Simulation summary

filled skutterudite LaOs4Sb12 by r²SCAN => volume of the conventional unit cell 822.8 Å³, number of atoms in the cell 34
NbWRu2Rh2 in Imm2 by GGA-PBEsol => volume of the conventional unit cell 178.2 Å³, number of atoms in the cell 12, volume per atom 14.85 Å³
Sr2CaHf3O9 in P4/mmm by r²SCAN => volume of the conventional unit cell (Z = 1) 207.7 Å³
Ge3Ga3Sb3SeS2 in P31m by rVV10 => volume of the conventional unit cell 325.8 Å³, number of atoms in the cell 12
In4AlPAs4 in Imm2 by r²SCAN => volume of the conventional unit cell 533.2 Å³, number of formula units Z 2, volume per atom 26.66 Å³
Hf4AsGaN2 in P-6m2 by PET-MAD-S 1.6 (machine-learned potential) => volume of the conventional unit cell 123.0 Å³, number of formula units Z 1
Mn5Sc3Ti4O16 in P2/m by r²SCAN => volume of the conventional unit cell (28 atoms) 325.6 Å³
Na3Cd2TcO6 in C2/m by r²SCAN => volume of the conventional unit cell 295.7 Å³, number of atoms in the cell 24
SrMn2As2 in I4/mmm by r²SCAN => volume of the conventional unit cell 218.3 Å³, number of atoms in the cell 10, volume per atom 21.83 Å³
CuTaF8 in P21212 by r²SCAN+rVV10 => volume of the conventional unit cell 235.6 Å³, number of atoms in the cell 20
In4B2As5Sb in P3m1 by SevenNet-0 (machine-learned potential) => volume of the conventional unit cell 294.7 Å³, number of atoms in the cell 12
BaPdNiGa in R3m by GGA-PBEsol => volume of the conventional unit cell (hexagonal axes) 259.7 Å³, number of atoms in the cell 12
InAg7O4 in P2/m by MACE-MPA-0 (machine-learned potential) => volume of the conventional unit cell (12 atoms) 227.4 Å³
NbAlC in P4/nmm by GGA-PBEsol => volume of the conventional unit cell 78.47 Å³, number of atoms in the cell 6
RuNiCoGa in F-43m by r²SCAN+rVV10 => volume of the conventional unit cell 193.5 Å³, number of formula units Z 4
MgSi2 in R-3m by r²SCAN => volume of the conventional unit cell (hexagonal axes) 172.4 Å³, number of formula units Z 3
RuCo2NiAl4 in P4/mmm by GGA-PBEsol => volume of the conventional unit cell 95.47 Å³, number of formula units Z 1
PdCu5Ag3 in Imm2 by GGA-PBEsol => volume of the conventional unit cell 245.1 Å³, number of formula units Z 2
Sc3Al2GaN6 in P3m1 by GGA-PBEsol => volume of the conventional unit cell 148.9 Å³, number of formula units Z 1, volume per atom 12.40 Å³
La2Se3 (lanthanum(III) selenide) in R-3c by HSE => volume of the conventional unit cell (hexagonal axes) 1003 Å³, number of formula units Z 6
Tl2Ti2F9 in P1 by r²SCAN+U => volume of the conventional unit cell (Z = 1) 215.8 Å³
CaGa4O7 in C2/c by r²SCAN => volume of the conventional unit cell 655.6 Å³, number of atoms in the cell 48
LaAgAl in Pnma by r²SCAN => volume of the conventional unit cell 285.7 Å³, number of formula units Z 4
Hf2Ni3Si4 in P-3m1 by r²SCAN => volume of the conventional unit cell (9 atoms) 135.9 Å³
AuGaSe2 in R-3m by PET-OMAD-S (machine-learned potential) => volume of the conventional unit cell (hexagonal axes) 278.9 Å³, number of formula units Z 3
VTi5Al2 in R-3m by GGA-PBEsol => volume of the conventional unit cell (hexagonal axes, 24 atoms) 378.6 Å³, volume per atom 15.78 Å³
ordered Sr0.5Ca0.5Zn in R3m by r²SCAN => volume of the conventional unit cell (hexagonal axes, 12 atoms) 380.3 Å³
RbKW2O6 in Fm-3m by r²SCAN+rVV10 => volume of the conventional unit cell 490.2 Å³, number of atoms in the cell 40
Tl5Cl2Br3 in C2/m by GGA-PBEsol => volume of the conventional unit cell 675.6 Å³, number of formula units Z 2, volume per atom 33.78 Å³
Cu2InAlSe4 in I-42m by GGA-PBEsol => volume of the conventional unit cell 361.6 Å³, number of formula units Z 2
BaAu3GaS4 in Pna21 by r²SCAN => volume of the conventional unit cell (Z = 4) 927.4 Å³, volume per atom 25.76 Å³
Sr2Au2AsBi in Amm2 by PET-OMat-S (machine-learned potential) => volume of the conventional unit cell (12 atoms) 338.6 Å³